{"compound": "rutile SnO₂", "system": "P hopping between interstitial positions, 3+ charge state", "method": "r²SCAN", "remark": "At the lowest form or the saddle a carrier is only weakly bound, and spreads over much of the supercell; this method missed its lab check", "E_mig for diffusion along [0 0 1] [eV]": 1.76}
{"compound": "GaP", "system": "Zn migration by the interstitial mechanism, zinc-blende, charge +2", "method": "CCSD(T) embedded in RPA+", "remark": "The region's orbitals weren't clearly set apart from the rest in both structures, so the two regions may not be alike", "migration energy for three-dimensional diffusion [eV]": 0.66}